Simulation summary

DFT (r2SCAN) gives Ca4AlGe3 [Pmm2] a ρλ product along the least favorable axis of 239 ×10⁻¹⁶ Ω m². DFT (r2SCAN) predicts that Pd$_2$AgBi [Fm-3m] has a total e–ph coupling constant of 0.60, a share of the total EPC constant due to the three lowest-frequency phonon branches of 68 %, a superconducting critical temperature T$_c$ of 0.84 K, a T$_c$^aniso of 0.90 K, a T$_c$^McMillan of 1.0 K and a critical temperature T$_c$ estimated with the Allen–Dynes equation of 1.0 K. r2SCAN+rVV10 predicts that BaCu$_4$S$_3$(010) (Cmcm) with a TaN(10-11) (P-6m2) overlayer has a shortest distance across the interface of 2.06 Å and an interface dipole of 1.83 eV. hybrid DFT (HSE06) predicts that EuZn$_2$PN$_4$ [I-42m] has a calculated band gap E$_g$ of 0.82 eV. DFT (r2SCAN) predicts that BiVSe$_2$ [C2] has a PDOS(E$_F$) of bismuth 6s orbitals per eV per atom of Bi of 0.025, a PDOS(E$_F$) of bismuth 6p orbitals per eV per atom of Bi of 0.37, a PDOS(E$_F$) of vanadium 3d orbitals per eV per atom of V of 0.18 and a PDOS(E$_F$) of selenium 4p orbitals per eV per atom of Se of 0.037. r2SCAN+rVV10 gives LiTlPuSe3 [Cmcm] a mean Bader basin volume V$_{Bader}$ of Li of 3.5 Å3, a mean Bader basin volume V$_{Bader}$ of Tl of 30.6 Å3, a mean Bader basin volume V$_{Bader}$ of Pu of 20.1 Å3 and a mean Bader basin volume V$_{Bader}$ of Se of 34.5 Å3. DFT (r2SCAN) gives Y$_2$ScAuN [P4/mmm] a wavelength of the reflectance dip of 420 nm and a reflectance at the local minimum of the reflection spectrum of 32 %. r2SCAN+rVV10 with HSE06 band edges gives a BP(111)B (F-43m)/GaSe(0001) (P6$_3$/mmc) heterostructure a band offset VBM(BP) − VBM(GaSe) of -0.41 eV and a band offset CBM(BP) − CBM(GaSe) of -0.25 eV. vdW-DF-cx predicts that AlIn$_2$N$_2$P [Imm2] has a volume of 17.0 A^3/atom. r2SCAN+rVV10 with dielectric-dependent hybrid r2SCAN band edges predicts that a CdSe(100) (F-43m)/CuInTe$_2$(001) (I-42d) heterostructure, fit 2 (remark: not checked against measurements) has a band offset VBM(CdSe) − VBM(CuInTe$_2$) of -1.41 eV and a band offset CBM(CdSe) − CBM(CuInTe$_2$) of -0.43 eV. r2SCAN+rVV10 predicts that cubic rubidium lead trichloride has a volume of 35.4 A^3/atom. hybrid DFT (HSE06) gives NaGaHfCl$_6$ [P-31c] a calculated band gap E$_g$ of 3.60 eV.